Computed values

According to r²SCAN, chalcopyrite BeP2Sn has a temperature coefficient of the conduction band edge at 300 K (fixed lattice) of -0.17 meV/K, a conduction band edge shift due to zero-point motion in a fixed cell of -44 meV and a fixed-lattice ΔE_CBM(300 K) of -75 meV.
According to r²SCAN, As6O11Sr2 in P1, No. 1 has a stiffness matrix element C45 of -0.1 GPa, a stiffness matrix element C46 of -4.8 GPa and a stiffness matrix element C56 of -3.7 GPa.
At the PET-MAD-S 1.6 (machine-learned potential) level, CaCdCu4O6 in Pmm2, No. 25 ((001) in-plane biaxial strain of +0.5%) shows a cell volume per atom of 12.0 A^3/atom.
At the r²SCAN level, Pa2NHSe2 in Ibam shows a magnetic moment at the Pa site of 0.69 Bohr magnetons, a magnetic moment at the N site of -0.05 Bohr magnetons, a magnetic moment at the H site of 0.03 Bohr magnetons and a magnetic moment at the Se site of -0.03 Bohr magnetons.
According to AMSET without the carriers' screening of phonons (r2SCAN's bands fitted to HSE06's, with spin-orbit coupling), RbGe3As3 in Pnma (temperature: 300, bands: hse06, carriers: holes, doping: 19) has a Seebeck coefficient calculated with AMSET at 300 K and a hole concentration of 10¹⁹ cm⁻³ of 380 μV/K, an AMSET-calculated p-type power factor maximized over carrier concentration at 300 K of 5.3 μW/(cm K²), a peak thermoelectric power factor (PF) for holes along the most favorable axis calculated with AMSET at 300 K of 10.3 μW/(cm K²), a best-to-worst-axis S²σ ratio at 300 K from AMSET, at the hole concentration that maximises the best-axis S²σ of 37.3 and a ZT_max (p-type, T = 300 K, κph assumed) of 0.15.
At the GGA-PBEsol level, In5N6Sc in P3m1, No. 156 (remark: doubtful) shows a phonon thermal conductivity along the c-axis at 300 K of 34.21 W m-1 K-1.
At the r2SCAN+rVV10 level, a film of Mg(0001) on TaC(110) (rock salt type) shows an ideal work of separation of 2.93 J/m^2, a work of adhesion (limited to the metal's work of cohesion) of 1.33 J/m^2, a contact angle (CA) of 0 degrees and a metal–substrate distance of 2.00 angstrom.
According to SevenNet-l3i5 (machine-learned potential), FeNiPt6 in P4/mmm, No. 123 has a cell volume per atom of 14.6 A^3/atom.
At the r2SCAN+rVV10 level, BrI2Si in C2/m, No. 12 shows an electron eff. mass (4° off the (100) normal) of 0.67 m_e, a me* along b of 0.76 m_e and an electron effective mass me* at 4° from c of 1.6 m_e.
At the Stillinger-Weber (force field) level, ordered CdSe0.25S0.75 in Amm2, No. 38 shows a cell volume per atom of 27.9 A^3/atom.
At the r2SCAN+rVV10 level, CaEuK2Sb2 in P-4m2, No. 115 shows an energy above hull (E_hull) of 36 meV/atom, an E_coh of 2.94 eV per atom, a D_calc of 3.58 g/cm^3 and a heat of formation with spin-orbit effects included of -0.932 eV per atom.
At the r2SCAN with spin–orbit coupling level, electrons in Ta3AlC2 in P63/mmc (remark: The undoped crystal's own electrons and holes change the coefficient by 10 μV/K or more up to 10²⁰ per cm³ at 300 K, up to 10²¹ at 600 K and up to 10²¹ at 900 K, and the second set's often at heavier doping and lower temperature too. Those values hang on the overlap, and on giving electrons and holes the same relaxation time. r2SCAN can close a real gap. HSE06 gives these bands no gap) shows a Seebeck coefficient at 600 K and a carrier concentration of 1e+18 cm⁻³ of -15 μV/K, a Seebeck coefficient at 600 K and a carrier concentration of 1e+19 cm⁻³ of -16 μV/K, a Seebeck coefficient at 600 K and a carrier concentration of 1e+20 cm⁻³ of -30 μV/K and a Seebeck coefficient at 600 K and a carrier concentration of 1e+21 cm⁻³ of -66 μV/K.
At the r²SCAN level, Ga2InZn3 in C2/m, No. 12 shows an average QTAIM charge of Zn of 0.03 e, an average QTAIM charge of In of 0.30 e and an average QTAIM charge of Ga of -0.19 e.
According to HSE06 with spin–orbit coupling, holes in Ag6SeSF2 in P1 has a Seebeck coefficient at 900 K and a carrier concentration of 1e+18 cm⁻³ of 680 μV/K, a Seebeck coefficient at 900 K and a carrier concentration of 1e+19 cm⁻³ of 485 μV/K, a Seebeck coefficient at 900 K and a carrier concentration of 1e+20 cm⁻³ of 288 μV/K and a Seebeck coefficient at 900 K and a carrier concentration of 1e+21 cm⁻³ of 106 μV/K.
At the r2SCAN+rVV10 shifted to the HSE06 gap level, ordered Cs0.5Rb0.5EuSb in P4mm, No. 99 shows a refractive index perpendicular to the c axis at 589 nm of 2.26 and a refractive index along the c axis at 589 nm of 2.42.
According to r2SCAN+rVV10, P-3m1 La2O2Se(0001) on P41212 SiO2(001) has a shortest nearest-neighbor distance across the interface of 1.60 angstrom and a potential step due to the interface dipole of -3.19 eV.
According to r2SCAN+rVV10, hexagonal Cd(10-10) grown on tetragonal Cu2CdGeSe4(001) (remark: this method failed a lab check: work of separation) has an ideal work of separation of 0.74 J/m^2.
At the r²SCAN level, the (100) face of quaternary Heusler CoCrFeGa in F-43m, No. 216 (outermost layer CrGa, subsurface FeCo) shows a WF of 3.98 eV.
According to r²SCAN, IrO4Ti in Pc, No. 7 has an E_form of -2.07 eV per atom.
At the r²SCAN level, Ga3MgRh4Sr2 in P-4m2, No. 115 shows a real part of the dielectric function at 633 nm of -5.6 and an ε2 at 633 nm of 18.
At the DFT-LDA level, Rb4AuICl2 in P2/m (remark: doubtful: it includes the strain energy of another functional's geometry) shows an E_form of -1.47 eV per atom.
At the vdW-DF-cx level, Cd3Mg2O6Zn in P2/m, No. 10 (uniaxially strained by -0.5% along [010]) shows a calculated energy gap of 0.25 eV.
At the GGA-PBEsol level, B2GeMgO6 in R-3, No. 148 shows a bulk modulus B of 162 GPa.
At the HSE level, Hf substituting for Sc (next to 7 Ga) in Sc4PdGa3 in Pmm2 (1 in 16) shows a density of states N(E) averaged over approximately EF ± 0.4 eV of 0.541 states/eV per atom.
At the r²SCAN level, HfSc5Zr2 in Pbam, No. 55 shows an ε″ (interband, 3 eV) of 11 and an ε″ (interband, 5 eV) of 5.6.
At the r²SCAN level, C2In2Nb3Ti in P3m1, No. 156 shows a n(Ti 3d) per atom summed over filled states of 2.8, a titanium 3d band centre (filled states only, Fermi level at zero) of -2.56 eV, a n(Nb 4d) per atom summed over filled states of 4.1, a niobium 4d band centre (filled states only, Fermi level at zero) of -3.08 eV, a n(In 5s) per atom summed over filled states of 1.1 and an indium 5s band centre (filled states only, Fermi level at zero) of -5.92 eV.
According to r2SCAN+rVV10, CsRbS3V in C2/m, No. 12 (T/K = 300) has an ω at 50% κph accumulation of 28 1/cm and an ω at 90% κph accumulation of 63 1/cm.
At the r2SCAN+rVV10 level, Fm-3m CaF2(111) on P-3m1 HfSe2(0001) shows an ideal work of separation of 0.30 J/m^2, a shortest nearest-neighbor distance across the interface of 3.38 angstrom and a potential step due to the interface dipole of 0.26 eV.
At the r²SCAN level, As6PtRu in C2/m, No. 12 shows a Vzz at the Ru nucleus of -1.33 ×10²¹ V/m², a ηQ(Ru) of 0.53, a magnitude of e²qQ/h at the Ru site of 14.8 MHz and a maximum ruthenium nuclear quadrupole resonance (NQR) frequency of 4.22 MHz.
According to r2SCAN+rVV10, Cmc21 Si2N2O(010) on Fm-3m Au(111) (remark: an idealized interface; this method failed its lab check) has a static (relaxed-ion) inverse interfacial capacitance of -1.7 m²/F and a relaxed-ion equivalent oxide thickness change ΔEOT of -0.6 angstrom.
According to r2SCAN+rVV10, hexagonal YSi2(11-20) grown on rhombohedral Al2O3(0001) has a shortest nearest-neighbor distance across the interface of 2.33 angstrom and a potential step due to the interface dipole of 0.14 eV.
According to HSE, Br3ClCs6F2 in C2/m, No. 12 has a calculated energy gap of 5.60 eV.